Simulation summary

According to r²SCAN+rVV10, As₃La₆P₂Sb [C2/m, monoclinic] has a band centre from the Fermi level (filled shells, Sb 5p) of -1.48 eV, an electrons per atom (filled shells, As 4s) of 1.6, a band centre from the Fermi level (filled shells, As 4s) of -9.62 eV, an electrons per atom (filled shells, As 4p) of 3.9, a band centre from the Fermi level (filled shells, As 4p) of -1.63 eV and an electrons per atom (filled shells, P 3p) of 4.0.

At the r2SCAN level, CuInTiSe3 [P21/m] shows a band centre from the Fermi level (filled shells, Ti 3d) of -3.01 eV, an electrons per atom (filled shells, Se 4p) of 4.6 and a band centre from the Fermi level (filled shells, Se 4p) of -3.62 eV.

At the r²SCAN+rVV10 level, rubidium magnesium gallium antimonide (Rb₂MgGaSb₂) [Ibam, orthorhombic] shows a band centre from the Fermi level (filled shells, Sb 5s) of -9.41 eV, an electrons per atom (filled shells, Sb 5p) of 4.3 and a band centre from the Fermi level (filled shells, Sb 5p) of -2.54 eV.

At the r2SCAN level, calcium manganese indium sulfide (CaMnIn₄S₈) [R3m, rhombohedral] shows a band centre from the Fermi level (filled shells, S 3p) of -2.89 eV.

At the r2SCAN level, BiP₂S₃Y₆ [C2/m, monoclinic] shows a band centre from the Fermi level (filled shells, P 3p) of -3.42 eV, an electrons per atom (filled shells, S 3p) of 4.7 and a band centre from the Fermi level (filled shells, S 3p) of -5.17 eV.

At the r²SCAN+rVV10 level, BiIn₂SbTe₄ [P2/m, monoclinic] shows a band centre from the Fermi level (filled shells, Te 5s) of -11.76 eV, an electrons per atom (filled shells, Te 5p) of 4.3 and a band centre from the Fermi level (filled shells, Te 5p) of -3.40 eV.

According to r2SCAN, Ge₅La₈Sb [I4̄, tetragonal] has a band centre from the Fermi level (filled shells, Ge 4p) of -1.61 eV, an electrons per atom (filled shells, Sb 5s) of 1.5, a band centre from the Fermi level (filled shells, Sb 5s) of -9.39 eV, an electrons per atom (filled shells, Sb 5p) of 3.7 and a band centre from the Fermi level (filled shells, Sb 5p) of -2.65 eV.

At the r²SCAN+rVV10 level, SbSn₂Te [I4₁/amd, tetragonal] shows a band centre from the Fermi level (filled shells, Sb 5p) of -2.90 eV, an electrons per atom (filled shells, Te 5s) of 1.8, a band centre from the Fermi level (filled shells, Te 5s) of -11.55 eV, an electrons per atom (filled shells, Te 5p) of 4.2 and a band centre from the Fermi level (filled shells, Te 5p) of -3.11 eV.

According to r2SCAN, As₂HfSi₂Ti [P4mm, tetragonal] has a band centre from the Fermi level (filled shells, As 4s) of -10.75 eV, an electrons per atom (filled shells, As 4p) of 3.5 and a band centre from the Fermi level (filled shells, As 4p) of -2.87 eV.

According to r²SCAN+rVV10, B1 AsLa has a band centre from the Fermi level (filled shells, As 4p) of -1.57 eV.

At the r2SCAN level, lanthanum copper phosphide (La₂Cu₆P₅) [I4/mmm, tetragonal] shows a band centre from the Fermi level (filled shells, P 3p) of -3.78 eV.